- CrGeVO6 (P42nm, #102), 300 K: r²SCAN+U third-order force as a percentage of the second-order force for classical thermal displacements 13, percentage contribution of four-phonon processes to the scattering of heat-carrying phonons 6, percentage contribution of tunneling to thermal conductivity 8
- SrHBr3 (Pna21): r²SCAN+rVV10 shifted to the HSE06 gap RI at 589 nm (along a) 1.81, refractive index along the b axis at 589 nm 1.90, nc(589 nm) 1.86